Calculated properties

* YLuV2Se8 [I-4]: HSE06 highest zone-centre vibration of the computed cell 359.6 cm⁻¹
* RuRh2Pt [No. 139]: r²SCAN+SOC (remark: doubtful: it includes the strain energy of another functional's geometry) formation energy -0.01 eV/atom
* LiH2PO3 (lithium dihydrogen phosphite) [No. 33]: r2SCAN nearest neighbours (H–O) 1.02 Å, nearest neighbours (H–P) 1.40 Å, nearest neighbours (P–O) 1.50 Å, nearest neighbours (Li–O) 1.92 Å
* chalcopyrite silver aluminium telluride, positive charge carriers (holes): PBEsol on HSE06 bands + SOC density of states mass of all valleys at 300 K 0.52 m_e, effective density of states at 300 K 0.93 ×10¹⁹ per cm³, modelled Seebeck coefficient at 1e18 per cm3 at 300 K 370 μV/K, modelled highest power factor at 300 K 11 μW/(cm K²), electronic permittivity 7.60, static permittivity 9.4
* AgGaSnTe4 [I-4]: r²SCAN and r²SCAN+rVV10 (remark: signs depend on the cell's orientation) ions' part of the Pockels coefficient (r41) -2.13 pm/V, ions' part of the Pockels coefficient (r63) -0.55 pm/V, ions' part of the Pockels coefficient (r51) 1.53 pm/V, ions' part of the Pockels coefficient (r13) 0.45 pm/V
* GeH3Cl (germyl chloride) [No. 36], at 2 GPa: rVV10 volume 13.7 Å³/atom
* NiSb3(PO4)6 [No. 146]: r²SCAN+U electron density of states mass 9.5 m_e, effective density of conduction states at 300 K 7.4e+20 per cm³, distance to the next conduction band of its spin 1.69 eV, distance to the conduction bottom of the other spin 2.69 eV, hole mass 24 m_e, hole density of states mass 18 m_e
* VCoRuAl [No. 216]: r2SCAN interband ε2 (3 eV) 27, interband ε2 (5 eV) 8.4
* ZnCrO4 (zinc chromate(VI)) [No. 12]: r2SCAN energy above hull 20 meV/atom, cohesive energy 4.47 eV/atom, density 4.10 g/cm³
* Mo2P3 [No. 187]: HSE06 lowest optical phonon at the zone centre (negative if imaginary) 151.3 cm⁻¹
* Pnma TaVO5(100) on P-3m1 BaMg2As2(10-11): r²SCAN+rVV10 work of separation 0.46 J/m², shortest distance across 1.95 Å
* pyrochlore yttrium dititanate [No. 227]: r2SCAN electron Frohlich coupling 2.49, electron polaron binding 205 meV, electron polaron mass 1.8 m_e, mean longitudinal polar phonon 80 meV
* RbLiNbBr6 [P-31c]: r²SCAN+rVV10 shifted to the HSE06 gap refractive index at 589 nm (across c) 1.85, refractive index at 589 nm (along c) 1.90
* BaNiO3 (barium nickel trioxide) [No. 221]: r2SCAN (remark: doubtful) net magnetic moment 0.28 μB/atom
* Sr2Pd5Zn4 [No. 69]: r2SCAN permittivity at 633 nm (ε1) -5.7, permittivity at 633 nm (ε2) 14
* HfNiPdAl [No. 186]: r2SCAN resistivity times mean free path along worst axis 17.6 ×10⁻¹⁶ Ω m²
* KClO3 (Berthollet's salt) [No. 62], (011) surface, top layer O, then K, from the bulk band edges: r2SCAN surface electron affinity 0.79 eV
* Si (elemental silicon), complex of a substitutional sulfur impurity and a substitutional antimony impurity: r2SCAN transition level above valence band (+1/0) 0.72 eV
* HfV2Ru5B2 [P4/mbm]: r2SCAN states at Fermi level with spin-orbit coupling 0.26 per eV per atom, cohesive energy with spin-orbit coupling 6.20 eV/atom
* BaSr3Ag2 [C2/m]: r2SCAN mean Bader basin volume (Ba) 40.2 Å³, mean Bader basin volume (Sr) 42.0 Å³, mean Bader basin volume (Ag) 43.9 Å³
* La2RuCu [P21/m]: r2SCAN reflectance (450 nm) 61 %, reflectance (550 nm) 60 %, reflectance (633 nm) 59 %, reflectance (650 nm) 59 %
* SrMg2As2 [P-3m1], (10-11) surface, ending in Mg over As: r²SCAN+rVV10 tensile surface stress averaged over directions 0.5 N/m
* RhI3 (rhodium triiodide) [No. 12]: r²SCAN+rVV10 formation energy -0.35 eV/atom; vs experiment: formation enthalpy = -40 kcal/mol (298 K)
* double perovskite tricalcium tungstate: r²SCAN+rVV10 bulk modulus 136 GPa